First-principles data

CuLaSb2 (space group P4/nmm) by linear response in r2SCAN -> e-ph coupling parameter λ from the r²SCAN meta-GGA 0.58